crystal; space group; case; method; remark; result
olivine-type Mg₂SiSe₄; -; -; DFT (r2SCAN); -; K0 49 GPa
TaNb₃Mo₄; #47; -; DFT (r2SCAN); -; "second-order elastic constant C11 397 GPa; second-order elastic constant C12 149 GPa; second-order elastic constant C13 150 GPa; second-order elastic constant C22 329 GPa; second-order elastic constant C23 213 GPa; second-order elastic constant C33 329 GPa"
Cd2Ge2AsP3; C2; (100) surface; DFT (r2SCAN); -; surface energy σ 0.8 J m-2
Zr₂TiNi₄Sb₄; #121; calculated at 600 K; DFT (r2SCAN); -; "lattice contribution to the thermal conductivity 4.0 W/mK; isotopically pure κph 4.0 W/mK; κph with boundary scattering for 100 nm grains 2.8 W/mK; lattice thermal diffusivity αL 1.9 mm²/s; constant-volume volumetric heat capacity ρc_v 2.09 MJ/(m³ K); heat-capacity-weighted relative anharmonic linewidth (% of phonon frequency) 1.3"
MnFePtNi3; P4mm; (110) surface, 7.4 Å film; hybrid DFT (HSE06); -; "N(E) within ~0.2 eV of EF 0.236 states/eV per atom; spin polarization around the Fermi energy -2.56 %; maximum site-projected spin moment 4.273 Bohr magnetons"
BeSe (110) with an InAs (110) overlayer; -; -; r2SCAN+rVV10 with HSE06 band edges; -; "Ev(InAs) - Ev(BeSe) 1.24 eV; Ec(InAs) - Ec(BeSe) -1.81 eV"
CaScIn; #194; -; DFT (r2SCAN); -; "CIELAB lightness 79; CIELAB a* -4; CIE b* 16; CIE 1976 a,b chroma 16"
Cu3BS4; I-42m; -; r2SCAN+rVV10; -; net magnetization 0.0 μB/atom
beryllium telluride (BeTe); #164; -; r2SCAN+D3(BJ); -; "lowest zone-center optical phonon frequency (negative if imaginary) 44.28 cm-1; average κL at 300 K 21.08 W/mK; basal-plane (⊥ c) lattice thermal conductivity at T = 300 K 30.58 W/mK; directionally averaged lattice thermal conductivity at 300 K without isotope scattering 23.02 W/mK"
In₂SiS₃; #2; holes; HSE06 + SOC; -; "S (900 K, doping 1e+18 cm⁻³) 685 μV/K; S (900 K, doping 1e+19 cm⁻³) 487 μV/K; S (900 K, doping 1e+20 cm⁻³) 292 μV/K; S (900 K, doping 1e+21 cm⁻³) 113 μV/K"
ZrRu (110)/cubic GeTe (100) Schottky contact; -; -; r2SCAN+rVV10 with HSE06 band edges; this method failed a lab check: a barrier's change between two metals on one substrate; "n-type Schottky barrier 0.37 eV; p-type Schottky barrier -0.09 eV"
K₂Zn₂Si₈O₁₉; #5; calculated at 300 K; DFT (r2SCAN); -; κ_lat (c axis) 1.4 W/mK
RuC₃O₃Br₂; #12; -; r2SCAN+rVV10; -; computed electronic band gap 2.6 eV
Gd₂MnN₃; #71; -; DFT (r2SCAN); -; "hole effective mass along b 0.73 m₀; hole mass along the a-axis 0.89 m₀; hole effective mass along c 2.5 m₀"
C₁₈H₁₆O₆; #2; -; r2SCAN+rVV10; -; "effective hole mass along a direction 20° from the a axis 2.1 m₀; hole mass mh at 5 degrees from [101̄] 9.1 m₀"
yttrium hexaboride (YB₆); #221; F replacing B, 1 out of 24; DFT (LDA); -; N(E) within ~0.4 eV of EF 0.135 states/eV per atom
Rh2CuAl; P4/mmm; -; hybrid DFT (HSE06); -; elastic-constant Debye temperature TD 428.9 K
BeO (101̄0) with a Pd₄S (110) overlayer; -; -; r2SCAN+rVV10; this method failed a lab check: work of separation; interfacial work of separation 1.09 J m-2
PrNiSi₂; #63; -; DFT (r2SCAN); -; "Pr 5d PDOS at EF (states/eV/Pr atom) 0.56; Ni 3d PDOS at EF (states/eV/Ni atom) 0.43; Si 3p PDOS at EF (states/eV/Si atom) 0.23"
Sr₂Zn₄AlGe₃; #115; -; DFT (r2SCAN); -; "real part ε1 of the complex permittivity for 633 nm light 10; imaginary part of the relative permittivity at 633 nm 21"
Ba₂CaIrO₆; #225; -; r2SCAN + SOC; -; "magneto-crystalline anisotropy energy density K_MCA 1.96 MJ/m³; anisotropy energy E_ani 1.8 meV per magnetic atom"
Ba₂ZnGa₃Sn₄; #115; -; DFT (r2SCAN); -; "average Bader volume of Ba 28.3 Å³; average Bader volume of Zn 20.6 Å³; average Bader volume of Ga 22.6 Å³; average Bader volume of Sn 30.9 Å³"
Al₂SnTe; #122; -; HSEsol; -; atomic volume 30 A^3/atom
C₅H₆N₂S; #15; -; r2SCAN+rVV10; -; "energy above hull (E_hull) 157 meV/atom; cohesive energy Ec 4.73 eV atom⁻¹; mass per unit volume 1.50 g cm⁻³"